As3 Ga4 In4 P5 (space group Cm) | SevenNet-l3i5 (machine-learned potential) | volume of the unit cell 788.9 Å³ | number of atoms in the cell 32
LiCu3ZrTe4 (space group P-43m) | r2SCAN meta-GGA | volume of the unit cell 236.0 Å³ | number of formula units Z 1 | volume per atom 26.22 Å³
Se3 Te5 Zn8 (space group P3m1) | DFT (PBEsol) | volume of the unit cell 411.8 Å³ | number of atoms in the cell 16
Au | DFT (PBEsol) | volume of the unit cell (4 atoms) 68.06 Å³
B6 Ba7 Ge1 O18 (space group R-3) | r2SCAN meta-GGA | volume of the unit cell (hexagonal axes, Z = 3) 1394 Å³
Au4 Sb1 Sr1 (space group F-43m) | PET-OMat-S (machine-learned potential) | volume of the unit cell 533.0 Å³ | number of formula units Z 4 | volume per atom 22.21 Å³
Cd4ZnSe5 (space group I-4m2) | rev-vdW-DF2 | volume of the unit cell 564.0 Å³ | number of formula units Z 2
Po1 Zr1 (space group P63/mmc) | r2SCAN meta-GGA | volume of the unit cell (4 atoms) 104.6 Å³